Simulation summary

compound; symmetry; case; method; remark; result
amorphous Sn38Ga32In30 oxide; -; -; DFT (r2SCAN); a learned potential made the glass; static relative permittivity εr 13.541
Au2Ga2Sc5; Cmce, no. 64; -; DFT (r2SCAN); -; "absorption cross section per unit volume of a small sphere in water from 400 to 700 nm 23 μm²/μm³; absorption cross section per unit volume of a small sphere in water from 700 to 1350 nm 5.5 μm²/μm³"
MoxW1−xTe2 (x = 0.75)/WSe2 bilayer; -; -; HSE06 with r²SCAN's spin-orbit shift; -; "computed energy gap of WSe2 1.72 eV; computed energy gap of Mo0.75W0.25Te2 1.33 eV"
potassium tin tribromide(100) surface; Cmcm, no. 63; 6.4 Å thick; DFT (r2SCAN); -; valence band maximum below the vacuum level 4.28 eV
Cl6Ga2Zr; P2_1/c, no. 14; -; r²SCAN+rVV10; -; "electron effective mass in a direction tilted 2 degrees from the c axis 1.6 m₀; electron effective mass along the b axis 2.0 m₀; me* (2° from a*) 6.8 m₀"
MnS8Y6; Fm-3m, no. 225; -; hybrid DFT (HSE06); -; computed bandgap energy 0.00 eV
F2NiO2; P-1, no. 2; uniaxial strain ε = -2.4% along [010]; hybrid DFT (HSE06); -; computed minimum direct band gap 2.256 eV
Pb3SiZr5; P6_3/mcm, no. 193; -; DFT (r2SCAN); metallic, and in good metals electrons carry most of the heat; "carrier thermal conductivity at 300 K according to the Wiedemann–Franz law 12 W/(m·K); Pugh's ratio B/G 1.53; speed of longitudinal sound waves 4.69 km s⁻¹; transverse speed of sound 2.78 km s⁻¹; mean sound velocity vm 3.07 km s⁻¹; TD 327 K; minimal lattice thermal conductivity (k_min) 0.73 W/(m·K)"
AuCuSb3; P-6c2, no. 188; -; DFT (r2SCAN); -; "bandwidth of hyperbolic dispersion 0.00 eV; mean interband ε″ (800–2500 nm) 75"
CdF6Pd; R-3, no. 148; electrons as charge carriers; HSE06+SOC; -; "max. power factor/τ (T = 300 K) 20 ×10¹⁰ W/(m K² s); max. power factor/τ (T = 600 K) 32 ×10¹⁰ W/(m K² s); max. power factor/τ (T = 900 K) 34 ×10¹⁰ W/(m K² s)"
Fm-3m Al(100) on P21 HfZrO4(001) [ferroelectric hafnia (100)], fit 3; -; -; r²SCAN+rVV10; this method failed a lab check: work of separation; work per unit area to separate the interface into two free surfaces 1.12 J m⁻²
C14H12BrClOS; P1; -; r²SCAN+rVV10; -; "elastic stiffness constant C44 4.9 GPa; elastic stiffness constant C55 5.4 GPa; elastic stiffness constant C66 5.5 GPa; elastic stiffness constant C14 -0.7 GPa; elastic stiffness constant C15 2.2 GPa; elastic stiffness constant C16 1.8 GPa"